First-principles data

Q: What does r²SCAN give for titanium silicide (Ti3Si) [I-4, no. 82]?
A: The log moment slope with log volume is 10.4 and the hydrostatic bulk modulus is 129 GPa.

Q: What does GGA-PBEsol give for Li2Pb [Cmcm]?
A: The lowest optical phonon at the zone centre (negative if imaginary) is 28.71 cm⁻¹.

Task: estimate the r²SCAN result for SrFeGe2 [P21/m].
Answer: formation energy -0.3 eV per atom

Task: estimate the SCAN result for Sn2Cd2S3Te [P4mm, no. 99] (at the lattice parameters of Pb2Cd2S3Te).
Answer: density of states within about 0.2 eV of the Fermi level 0.053 states/eV per atom